Calculated properties

compound	space group	theory	result
HfTi2PdNi3P4	Pm	r2SCAN meta-GGA	unit-cell volume (11 atoms) 155.7 Å³
PNbS₄	Cm, monoclinic	r2SCAN+D3(BJ)	unit-cell volume (Z = 2) 221.9 Å³; volume per atom 18.49 Å³
Cd₃TeS₂	C2, monoclinic	PET-OMat-S (machine-learned potential)	unit-cell volume 621.3 Å³; number of atoms in the cell 24
BaAuAl₆	P4/mmm, tetragonal	DFT (PBEsol)	unit-cell volume (Z = 1) 166.2 Å³
Se (elemental selenium)	R3̄m, rhombohedral	r2SCAN+D3(BJ)	unit-cell volume (hexagonal axes, 6 atoms) 154.4 Å³
CuF (cuprous fluoride)	I4/mmm, tetragonal	DFT (PBEsol)	unit-cell volume (Z = 4) 92.76 Å³
Zn₂GaSbN₄	Pc, monoclinic	r2SCAN meta-GGA	unit-cell volume (16 atoms) 199.2 Å³; volume per atom 12.45 Å³
Ba2SrO3	Immm	HSE06 hybrid DFT	unit-cell volume 237.9 Å³; number of formula units Z 2
Ga₄NP₂Sb	P4̄m2, tetragonal	DFT-LDA	unit-cell volume 151.8 Å³; number of atoms in the cell 8; volume per atom 18.97 Å³
Mg2VO3(PO4)	Cm	r2SCAN meta-GGA	unit-cell volume 249.0 Å³; number of atoms in the cell 22; volume per atom 11.32 Å³
HfZrSi₂S₂	P4mm, tetragonal	r2SCAN+rVV10	unit-cell volume 100.5 Å³; number of atoms in the cell 6
CaV₂O₆ (calcium metavanadate)	C2/m, monoclinic	PET-MAD-S 1.6 (machine-learned potential)	unit-cell volume 276.5 Å³; number of formula units Z 2
Zr4Pt4SiGe3	Pm	HISS	unit-cell volume (12 atoms) 199.9 Å³
Cu₂In₂SeSTe₂	C2, monoclinic	MACE-MPA-0+D3(BJ) (machine-learned potential)	unit-cell volume (16 atoms) 419.2 Å³
MgLa3O	Pm-3m	r2SCAN meta-GGA	unit-cell volume 134.2 Å³; number of formula units Z 1; volume per atom 26.85 Å³
ZrAu	P4/nmm	MACE-MPA-0 (machine-learned potential)	unit-cell volume 79.41 Å³; number of atoms in the cell 4
GaAl₂PAs₂	P3m1, trigonal	PET-OMat-S (machine-learned potential)	unit-cell volume (6 atoms) 136.0 Å³
ZrTa2MoSi2	Cm	r2SCAN meta-GGA	unit-cell volume 195.5 Å³; number of formula units Z 2; volume per atom 16.29 Å³
Zr₂PtSb₄	C2/m, monoclinic	r2SCAN+rVV10	unit-cell volume 326.5 Å³; number of atoms in the cell 14
RbCdYBr₆	P312, trigonal	r2SCAN-L	unit-cell volume 334.4 Å³; number of formula units Z 1
NbW3S7Se	P3m1	r2SCAN+D3(BJ)	unit-cell volume (12 atoms) 223.0 Å³
BaCaPt₃Cu	R3m, rhombohedral	r2SCAN meta-GGA	unit-cell volume (hexagonal axes) 350.9 Å³; number of formula units Z 3
BiGaTe₂Se	P3m1, trigonal	HSE06+D3	unit-cell volume 149.3 Å³; number of formula units Z 1; volume per atom 29.87 Å³
LaY₃O₄Br₂I₂	I4mm, tetragonal	r2SCAN+D3(BJ)-ATM	unit-cell volume 545.6 Å³; number of atoms in the cell 24